La2Fe2I (P63/mmc) by r2SCAN+rVV10 => total spin moment per formula unit 0.00 μB